{"formula": "Ge_Si at the ZrSi(001)/Si(111) interface", "case": "1.95×10¹⁴ atoms/cm²", "xc": "r²SCAN", "remark": "the contact is strongly strained; an idealized interface; this method failed its lab check", "energy change on moving the impurity from the main interface site to a substitutional site in the silicon interior [eV]": 0.13, "substitutional dopant energy in the sixth silicon atomic layer from the interface, referenced to the primary interface site [eV]": 0.13, "energy at the substitutional site in the third Si atomic layer relative to the main interface site [eV]": 0.13, "energy with respect to the main interfacial site when replacing Si in the first atomic layer of silicon [eV]": 0.00, "E(Si site, 1st atomic layer of ZrSi) − E(main interface site) [eV]": 0.09, "energy at the Si site in bulk ZrSi relative to the main interface site [eV]": 0.38}
{"formula": "Se_Si at the WSi₂(110)/Si(111) interface", "case": "1.95×10¹⁴ atoms/cm²", "xc": "r²SCAN", "remark": "the contact is strongly strained; a lone dopant may differ; an idealized interface; this method failed its lab check", "energy change on moving the impurity from the main interface site to a substitutional site in the silicon interior [eV]": 1.85, "energy at the substitutional site in the third Si atomic layer relative to the main interface site [eV]": 1.29, "energy difference ΔE (substitutional site in the 2nd Si atomic plane minus main interfacial site) [eV]": 0.00, "energy with respect to the main interfacial site when replacing Si in the first atomic layer of silicon [eV]": 0.45, "energy at the Si site in bulk WSi₂ relative to the main interface site [eV]": 3.25}
{"formula": "C in place of As at the interface of Al0.25Ga0.75As on GaAs(001)", "case": "1.56×10¹⁴ per cm²", "xc": "r²SCAN", "energy at the As site in bulk GaAs relative to the main interface site [eV]": 0.12, "ΔE vs. main interface site (As site, GaAs atomic layer 8) [eV]": 0.12, "energy of the As-site substitutional defect in the fourth atomic layer on the GaAs side, relative to the primary interface site [eV]": 0.14, "energy difference ΔE (As site in the 2nd GaAs atomic plane minus main interfacial site) [eV]": 0.15, "E(As site, 1st atomic layer of Al₀.₂₅Ga₀.₇₅As) − E(main interface site) [eV]": 0.00, "energy at the As site in bulk Al₀.₂₅Ga₀.₇₅As relative to the main interface site [eV]": 0.04}
{"formula": "Si→In substitution at the PtSi(001)/Si(001) junction interface", "case": "0.84×10¹⁴ atoms/cm²", "xc": "HSE06", "remark": "an idealized interface; the same calculation in r2SCAN failed its lab check", "energy change on moving the impurity from the main interface site to a substitutional site in the silicon interior [eV]": 1.95, "energy at the substitutional site in the third Si atomic layer relative to the main interface site [eV]": 1.40, "energy difference ΔE (Si site in the 2nd PtSi atomic plane minus main interfacial site) [eV]": 0.00, "energy at the Si site in bulk PtSi relative to the main interface site [eV]": 0.50}